{"compound": "Rb₇Au₃W₂O₈", "space_group": "P3̄m1", "method": "an optimally tuned hybrid (PBE-based)", "tuned share of exact exchange at short range [%]": 47.9, "spread of the Wannier function that it's tuned on [Å²]": 3.99}
{"compound": "LiWO₃(OH)", "space_group": "P1̄", "method": "an optimally tuned hybrid (PBE-based)", "tuned share of exact exchange at short range [%]": 24.7, "spread of the Wannier function that it's tuned on [Å²]": 1.09}
{"compound": "CsYW2O8", "space_group": "P4/nnc", "method": "an optimally tuned hybrid (PBE-based)", "tuned share of exact exchange at short range [%]": 25.5, "spread of the Wannier function that it's tuned on [Å²]": 1.19}
{"compound": "SnGeO₃", "space_group": "R3̄", "method": "an optimally tuned hybrid (PBE-based)", "tuned share of exact exchange at short range [%]": 41.2, "spread of the Wannier function that it's tuned on [Å²]": 2.04}
{"compound": "rubidium hexafluorosilicate", "space_group": "Fm3̄m", "method": "an optimally tuned hybrid (PBE-based)", "tuned share of exact exchange at short range [%]": 48.0, "spread of the Wannier function that it's tuned on [Å²]": 3.42}
{"compound": "TlAgSe", "space_group": "Pnma", "method": "an optimally tuned hybrid (PBE-based)", "tuned share of exact exchange at short range [%]": 21.6, "spread of the Wannier function that it's tuned on [Å²]": 6.20}
{"compound": "mixed-valence perovskite CsAuBr₃", "method": "an optimally tuned hybrid (PBE-based)", "tuned share of exact exchange at short range [%]": 44.3, "spread of the Wannier function that it's tuned on [Å²]": 2.29}
{"compound": "K₂ZnTe₂", "space_group": "I4/mmm", "method": "an optimally tuned hybrid (PBE-based)", "tuned share of exact exchange at short range [%]": 46.8, "spread of the Wannier function that it's tuned on [Å²]": 2.88}